Crystal & Symmetry & Method & Result \\
\hline
hexagonal dipotassium hexafluoromanganate & - & r2SCAN+U & local magnetic moment on Mn 2.50 Bohr magnetons \\
BaCl$_6$Mo & R-3, No. 148 & r2SCAN+U+rVV10 & local magnetic moment on Mo 1.46 Bohr magnetons \\
Mg2MnNi2 & Immm & r2SCAN meta-GGA & local magnetic moment on Mg -0.06 Bohr magnetons; local magnetic moment on Mn 3.64 Bohr magnetons; local magnetic moment on Ni 0.33 Bohr magnetons \\
Cs$_2$PuSe$_3$ & C2/c, No. 15 & r2SCAN+rVV10 & local magnetic moment on Pu 4.09 Bohr magnetons \\